Calculations on Rb3Li2PuF9 [P-3m1, trigonal] with r2SCAN yield a Pu spin moment magnitude (with SOC) of 3.33 μ_B and a net spin magnetic moment including spin–orbit interaction of 3.84 μB per formula unit.
With r2SCAN, we obtain for VW3Cr4 [P4/mmm, tetragonal] a V spin moment magnitude (with SOC) of 1.06 μ_B and a net spin magnetic moment including spin–orbit interaction of 0.94 μB per formula unit.
Calculations on Tl2NbBr2Cl4 [C2/m, monoclinic] with r2SCAN+rVV10 yield a Nb spin moment magnitude (with SOC) of 0.60 μ_B.
Calculations on U3Ni5Al19 [Cmcm, orthorhombic] with r2SCAN yield a U spin moment magnitude (with SOC) of 2.18 μ_B.
Calculations on HfZrCr4 [F222, orthorhombic] with r2SCAN yield a Cr spin moment magnitude (with SOC) of 2.36 μ_B.
With r2SCAN, we obtain for MnCoSb [P4/nmm, tetragonal] a Mn spin moment magnitude (with SOC) of 3.80 μ_B, a Co spin moment magnitude (with SOC) of 1.24 μ_B and a net spin magnetic moment including spin–orbit interaction of 5.07 μB per formula unit.
With r2SCAN+rVV10, we obtain for CmOAt [P4/nmm] a size of the spin moment μ_S per curium atom with spin-orbit interaction included of 6.18 μ_B.
Calculations on YbBiBr6 [R3, rhombohedral] with r2SCAN+rVV10 yield an Yb spin moment magnitude (with SOC) of 0.72 μ_B.
With r2SCAN+rVV10, we obtain for CeTeCl [Pnma, orthorhombic] a Ce spin moment magnitude (with SOC) of 1.00 μ_B.
With r2SCAN, we obtain for ZrCo2Pt [P4/mmm, tetragonal] a Zr spin moment magnitude (with SOC) of 0.30 μ_B, a Co spin moment magnitude (with SOC) of 1.32 μ_B and a net spin magnetic moment including spin–orbit interaction of 1.82 μB per formula unit.
With r2SCAN+rVV10, we obtain for KPu3Br8 [Pm-3m, cubic] a Pu spin moment magnitude (with SOC) of 5.26 μ_B and a net spin magnetic moment including spin–orbit interaction of 16.61 μB per formula unit.
With r2SCAN, we obtain for RhPt2 [P-3m1, trigonal] a Rh spin moment magnitude (with SOC) of 0.88 μ_B and a Pt spin moment magnitude (with SOC) of 0.20 μ_B.
With r2SCAN, we obtain for Co3Rh2Pt2 [C2/m, monoclinic] a Co spin moment magnitude (with SOC) of 2.17 μ_B, a Rh spin moment magnitude (with SOC) of 0.73 μ_B, a Pt spin moment magnitude (with SOC) of 0.38 μ_B and a net spin magnetic moment including spin–orbit interaction of 8.29 μB per formula unit.
With r2SCAN, we obtain for TaVGe [P4/nmm, tetragonal] a V spin moment magnitude (with SOC) of 0.52 μ_B.
With r2SCAN+U, we obtain for Mn3Cr3Sn2O16 [Cm, monoclinic] a Mn spin moment magnitude (with SOC) of 2.67 μ_B, a Cr spin moment magnitude (with SOC) of 1.75 μ_B and a net spin magnetic moment including spin–orbit interaction of 15.00 μB per formula unit.
With r2SCAN, we obtain for Ti3TaFe2 [P4/mmm] a Fe spin moment magnitude (with SOC) of 1.18 μ_B and a net spin magnetic moment including spin–orbit interaction of 0.30 μB per formula unit.